DFT results

Task: estimate the DFT (r2SCAN) result for MnNi4Ir (Cmmm).
Answer: Mn spin moment magnitude (with SOC) 3.47 μB, Ni spin moment magnitude (with SOC) 0.74 μB, Ir spin moment magnitude (with SOC) 0.35 μB and net spin magnetisation including spin-orbit coupling 6.54 μB per formula unit

Task: estimate the DFT (r2SCAN) result for V2CoPt2 (C2/m).
Answer: V spin moment magnitude (with SOC) 1.10 μB and Co spin moment magnitude (with SOC) 1.66 μB

Q: What does DFT (r2SCAN) give for YNi2IrB (P4/mmm)?
A: The Ni spin moment magnitude (with SOC) is 0.36 μB.

Task: estimate the r2SCAN+U result for CuTeF6 (P-1).
Answer: Cu spin moment magnitude (with SOC) 0.80 μB